Simulation summary

| crystal | space group | method | formation energy [eV per atom] |
|---|---|---|---|
| tetragonal SrRh$_{2}$P$_{2}$ | I4/mmm | r2SCAN | -1.05 |
| tetragonal Ta$_{3}$VFe$_{2}$ | P4/mmm | r2SCAN | -0.05 |
| Cu2ZnGeTeS3 | Cm | HSE06 | -0.48 |
| CuMgGe2O6 | C2/c | r2SCAN | -1.82 |
| tetragonal Be$_{2}$SeTe | I$\bar{4}$2d | r²SCAN+D3(BJ) | -0.66 |
| tetragonal Fe$_{6}$Pt$_{3}$PdNi$_{2}$ | P4/mmm | r2SCAN | -0.20 |
| orthorhombic Ca$_{4}$Pt$_{4}$AlCd | Pmmm | r2SCAN | -0.96 |
| rhombohedral BaFeF$_{6}$ | R$\bar{3}$m | r²SCAN+U | -2.97 |
| Sc2HfNi3 | Cmmm | r2SCAN | -0.46 |
| InGa2N3 | Cc | r²SCANh | -0.44 |
| Sr2Au3Sb | Fmmm | r2SCAN | -0.86 |
| cubic Al$_{4}$SbAs$_{3}$ | P$\bar{4}$3m | r²SCAN+rVV10 | -0.48 |